Al5PAs2Sb2 in Cm / PBE / conventional cell volume: 508.5 Å³ / number of formula units Z: 2 / volume per atom: 25.42 Å³
VAuO3 in R-3 / BLYP / unit cell volume (hexagonal axes): 398.1 Å³ / number of atoms in the cell: 30
GaNi3Ta2 in P6_3/mmc / r²SCAN+rVV10 / volume of the conventional unit cell: 157.1 Å³ / number of formula units Z: 2
CrCdF5 in Immm / r²SCAN+U+rVV10 / unit cell volume: 196.3 Å³ / number of atoms in the cell: 14
SrLaMgTaO6 in Pc / r2SCAN / conventional cell volume (Z = 2): 253.4 Å³
HfV2C2 in R-3m / r²SCAN-L / cell volume (hexagonal axes): 174.7 Å³ / number of atoms in the cell: 15
VTaCN in P3m1 / PBE / cell volume V (Z = 1): 40.76 Å³ / volume per atom: 10.19 Å³
Ca4SnP in P4/mmm / PET-OMat-S (machine-learned potential) / unit cell volume: 187.1 Å³ / number of formula units Z: 1
Cu5GaAl4 in P4/mmm / r2SCAN / cell volume: 131.0 Å³ / number of formula units Z: 1 / volume per atom: 13.10 Å³
W4Ti5 in I4/mmm / PET-OMAD-S (machine-learned potential) / unit cell volume (18 atoms): 286.7 Å³
1T-titanium ditelluride / r²SCAN+D4 / unit cell volume: 83.07 Å³ / number of formula units Z: 1
Mo4NbEr in F-43m / SevenNet-l3i5 (machine-learned potential) / volume of the unit cell (Z = 4): 434.5 Å³
C26H8I2F14N2O4 in P-1 / HSE06+D3(BJ) / volume of the unit cell (56 atoms): 681.1 Å³
CsCaN3Cl2 in Pnma / r2SCAN / conventional cell volume: 723.5 Å³ / number of formula units Z: 4
Ag5PS4Cl2 in Amm2 / PBE / unit cell volume: 531.6 Å³ / number of atoms in the cell: 24
Mo4S7Te in R3m / PET-OMat-S (machine-learned potential) / conventional cell volume (hexagonal axes): 705.6 Å³ / number of formula units Z: 3